monoclinic HfO₂, complex of Mg substituting for Hf and Zr substituting for Hf by HSE06 (remark: the host may rearrange around Mg_Hf–Zr_Hf(+1); a lower state of Mg_Hf–Zr_Hf(+1) may be missing; shallow levels aren't counted) → highest stable charge state q_max 1 e
β-Ga2O3 in C2/m, Cl on O's site next to N on O's site by HSE06 (remark: Cl_O–N_O(+4) may not be converged; shallow levels aren't counted) → highest stable charge state q_max 4 e
Hf1 O4 Si1 in I4₁/amd, tetragonal, complex of Y substituting for Hf and Y substituting for Hf by HSE06 (remark: shallow levels aren't counted) → highest stable charge state q_max 0 e, q_min (most negative stable charge) -2 e
monoclinic ZrO₂, complex of Ge substituting for Zr and La substituting for Zr by HSE06 (remark: shallow levels aren't counted) → highest stable charge state q_max 2 e, q_min (most negative stable charge) -3 e